r2SCAN+U gives Cu₂Ta₃NbO₁₁ (Cc) an average volume per atom of 12.3 A^3/atom.

r2SCAN+rVV10 gives In₂Te₂Se (I4₁md) a bulk modulus under hydrostatic loading of 15.6 GPa.

r2SCAN meta-GGA gives a (001)-oriented surface of C54 RuAl₂ (outermost layer RuAl₂, subsurface RuAl₂, from the bulk band edges) a surface ionization potential (IP) of 4.11 eV.

r2SCAN on a learned potential's paths gives Li hopping between interstitial positions in LiYbO₂ (I4₁/amd) (ion charge: 1, path: the easiest) a migration barrier of 0.21 eV.